Simulation summary

crystal, symmetry, method, "plasma frequency anisotropy (ωp,max − ωp,min) [eV]"
Y7Ru2Rh4Cl2, I4/mmm, r2SCAN+rVV10, 3.78